Simulation summary

crystal; symmetry; case; theory; remark; result
Au6Sr2Si; Fm-3m; -; r²SCAN; -; D(E_F) 0.33 per eV per atom
W2C; Pbcn; -; PBEsol + SOC; -; "temperature coefficient of resistivity at 300 K 0.38 % per K; electrical resistivity at 77 K 6.4 μΩ-cm; ρ_wire (8 nm, 300 K, best of three axes) 47 μΩ-cm; current-weighted MFP at 300 K 3.5 nm; transport relaxation time τ_tr (Drude model, 300 K) 6.6 fs; electronic heat conductivity λ_e at 300 K by the Wiedemann–Franz–Lorenz law 18 W/m-K"
Zn2Ga2Sn; I4/mmm; -; r²SCAN; -; "hyperbolic bandwidth 0.00 eV; mean interband ε″ (800–2500 nm) 58"
CaRhAs2; I4/mmm; -; r²SCAN; -; "shortest Rh–As distance 2.45 Å; minimum As–As interatomic distance 2.83 Å; shortest Ca–As distance 2.99 Å"
FeScPH; P4/nmm; -; r²SCAN; -; "unscreened Drude plasma frequency ħω_p 1.81 eV; minimum Drude plasma frequency over polarization directions 1.70 eV; lowest plasmon frequency 18.71 eV; solar absorptivity of the opaque material 49 %; luminous transmittance T_lum for a 10 nm thin film 30 %; hyperbolic bandwidth 0.00 eV"
Al6PtTb2Si4; R-3m; -; r²SCAN; -; "ρ (I ∥ a) at 300 K 12 μΩ-cm; c-axis resistivity at 300 K 57 μΩ-cm"
VTa2O6; C2/m; -; r²SCAN+U shifted to the HSE06 gap; -; "index of refraction along b at a wavelength of 589 nm 2.06; refractive index at 589 nm nearly normal to the ab plane 2.15; RI at 589 nm (vibration direction 10° from a) 2.28"
Mn2Ba3O3S4; P63; using the Ba3V2O3S4 cell parameters; r²SCAN+rVV10; -; "density of states within about 0.4 eV of the Fermi energy 0.185 states/eV per atom; near-E_F spin polarization 99.43 %; maximum spin magnetic moment on a single atom 3.838 μ_B"
VMnSe4; C2/m; -; r²SCAN+rVV10; -; "number of 3d electrons per manganese atom in filled states 5.4; centre of gravity of the occupied Mn 3d states with respect to the Fermi energy -3.43 eV; number of 3d electrons per vanadium atom in filled states 3.7; centre of gravity of the occupied V 3d states with respect to the Fermi energy -2.11 eV; number of 4p electrons per selenium atom in filled states 4.5; centre of gravity of the occupied Se 4p states with respect to the Fermi energy -3.04 eV"
ordered Mg0.75Zn0.25O; P4/mmm; (111) surface plane, top layer half a plane of ZnO, then MgO, from the bulk band edges; r²SCAN; -; E_vac − E_VBM 4.81 eV
amorphous Ge35As17Se48; -; -; r²SCAN+rVV10; a learned potential made the glass; density ρ 4.57 g cm⁻³
Mg4ZnIn7; P-3m1; -; r²SCAN; -; worst-axis ρ_0λ 20.0 ×10⁻¹⁶ Ω m²
RhAsP; P21/c; -; HSE06 + SOC; -; "thermopower S (undoped, T = 600 K) 415 μV/K; thermopower S (undoped, T = 900 K) 291 μV/K"
CoLiBr2Cl; P-1; -; r²SCAN+U; -; net spin moment 0.00 μB/atom
ThAl2CaO6; Pmc21; -; r²SCAN; -; "density ρ 6.64 g cm⁻³; decomposition energy (negative if stable) 35 meV/atom; cohesive energy (E_coh) 6.78 eV/atom"
PrLi3Sb2; P-3m1; -; HSE06; -; "thermopower S (undoped, T = 300 K) -15 μV/K; thermopower S (undoped, T = 600 K) -15 μV/K; thermopower S (undoped, T = 900 K) -10 μV/K"